{"formula": "chromium(V) fluoride (CrF5)", "sg": "C2/c", "case": "Cl_F defect (site 2 of 3), 1 in 30", "xc": "HISS", "calculated HOMO-LUMO energy gap ΔEHL [eV]": 2.187, "total spin moment per cell [μB]": 6, "maximum atom-resolved spin moment [μB]": 1.628}